First-principles data

Q: What does r2SCAN meta-GGA give for Y5Mg4Zr (space group P4/mmm)?
A: The ΔE_hull is 40 meV atom⁻¹, the cohesive energy E_c is 3.36 eV/atom, the density of states at the Fermi level is 0.79 per eV per atom, the bare Sommerfeld coefficient is 18.6 mJ/(mol K²) and the mass density is 3.77 g/cm3.

Task: estimate the r2SCAN meta-GGA result for Sr2Ga7Si (space group P-4m2).
Answer: ΔE_hull 44 meV atom⁻¹, cohesive energy E_c 3.23 eV/atom, density of states at the Fermi level 0.20 per eV per atom, bare Sommerfeld coefficient 4.7 mJ/(mol K²) and mass density 5.51 g/cm3